Calculated properties

formula  space group  method  remark  result
ScTiCu  P-62m  DFT (PBEsol)  -  cell volume 154.8 Å³; number of formula units Z 3; volume per atom 17.20 Å³
Ta3Ru  Immm  r2SCAN+SOC  -  cell volume 134.0 Å³; number of formula units Z 2; volume per atom 16.75 Å³
NiIrCo$_6$  P$\bar{6}$m2  r2SCAN meta-GGA  -  cell volume (Z = 1) 89.92 Å³
AgGaSSe  P-6m2  r2SCAN+D3(BJ)  -  cell volume 194.3 Å³; number of formula units Z 2
MgLi$_2$I$_4$  Pmn2$_1$  r2SCAN+rVV10  -  cell volume 497.8 Å³; number of formula units Z 2; volume per atom 35.56 Å³
SnMnO$_3$  R3c  rigid-ion Morse (force field)  not the ground state  cell volume (hexagonal axes, 30 atoms) 354.3 Å³; volume per atom 11.81 Å³
ordered Au$_3$In$_{0.5}$Al$_{0.5}$  C2/m  r2SCAN meta-GGA  -  cell volume (16 atoms) 290.6 Å³
Ga$_2$Pd$_3$B  Pmm2  r2SCAN-L  -  cell volume 84.80 Å³; number of atoms in the cell 6; volume per atom 14.13 Å³